Computed values

Calculations on patronite VS₄ with an independent-particle absorption spectrum (r²SCAN+rVV10, shifted to HSE06's gap) yield a limiting solar efficiency of a film 30 nm thick of 2.1 %, a theoretical height of the onset of absorption above the band gap of 0.27 eV, a birefringence at 589 nm of 0.366 and a refractive index at 589 nm of 2.72.